When cubic Co7Cu [Fm-3m] is calculated with PBEsol+DMFT, the electronic heat capacity coefficient γ is 190.80 mJ/(mol K²).